{"formula": "Zr15TiO32", "sg": "#1", "xc": "DFT-r2SCAN", "unit cell volume [Å³]": 561.1, "number of formula units Z": 1}
{"formula": "Mg2Cd2SeTe3", "sg": "#38", "xc": "MACE-MPA-0 (machine-learned potential)", "unit cell volume [Å³]": 541.6, "number of formula units Z": 2, "volume per atom [Å³]": 33.85}
{"formula": "PbBi2Te4", "sg": "#119", "xc": "DFT-PBE", "unit-cell volume (14 atoms) [Å³]": 518.0}
{"formula": "Hf2Si2PI", "sg": "#99", "xc": "DFT-r2SCAN", "unit-cell volume [Å³]": 120.6, "number of atoms in the cell": 6}